Computed values

Cu2Tl2RbF7 (I4/mmm, no. 139) by r2SCAN => conventional cell volume 370.8 Å³, number of atoms in the cell 24
SnCu2Sr (P63/mmc, no. 194) by PBEsol => conventional cell volume 177.3 Å³, number of atoms in the cell 8
ZrAu2Ga (Fm-3m) by rev-vdW-DF2 => conventional cell volume 291.3 Å³, number of atoms in the cell 16
DyOF (R-3m) by r2SCAN => conventional cell volume (hexagonal axes, Z = 6) 234.2 Å³
Mn2NaSi2Te6 (P-31c, no. 163) by r2SCAN => conventional cell volume 610.9 Å³, number of atoms in the cell 22, volume per atom 27.77 Å³
Mg2CuSn (F-43m) by PET-MAD-S 1.6 (machine-learned potential) => conventional cell volume 303.1 Å³, number of atoms in the cell 16
AgAu3CaSr (C2, no. 5) by r2SCAN => conventional cell volume 580.6 Å³, number of formula units Z 4
PtCr (P4/mmm, no. 123) by PBEsol => conventional cell volume 26.83 Å³, number of atoms in the cell 2